cubic Cs2NaFeF6 (space group Fm-3m, no. 225) by r2SCAN+U → rms displacement along one axis at 298 K (Cs) 0.112 Å, rms displacement along one axis at 298 K (Na) 0.130 Å, rms displacement along one axis at 298 K (Fe) 0.092 Å, rms displacement along one axis at 298 K (F) 0.120 Å